Calculated properties

V₂MoSi₂ (P4/mbm); r2SCAN meta-GGA; average volume per atom: 13.4 Å³/atom
CaNi₃(P₂O₇)₂ (P2₁/c); r²SCAN+U (remark: without LO-TO splitting); highest optical phonon frequency at Γ: 1219 1/cm
ZrTeO5 (C2/c), holes; r²SCAN+SOC; thermopower S with 1e+18 carriers/cm³ at 600 K: 692 μV/K; thermopower S with 1e+19 carriers/cm³ at 600 K: 494 μV/K; thermopower S with 1e+20 carriers/cm³ at 600 K: 300 μV/K; thermopower S with 1e+21 carriers/cm³ at 600 K: 132 μV/K
HfNiRhAl (F-43m); r2SCAN meta-GGA; incompressibility: 186 GPa